[hybrid DFT (HSE06)] Bi₄O₄TeS in #10 (remark: with spin-orbit coupling): energy above competing phases = 110 meV/atom
[DFT (r2SCAN)] SrAl3B in Pmmm: energy above competing phases = 27 meV/atom, states at Fermi level = 0.24 per eV per atom
[DFT (r2SCAN)] AlB8 in Pm: energy above competing phases = 21 meV/atom, cohesive energy = 5.92 eV/atom, states at Fermi level = 0.07 per eV per atom
[DFT (r2SCAN)] PbMg₄GeV₂O₁₂ in #24: energy above competing phases = 40 meV/atom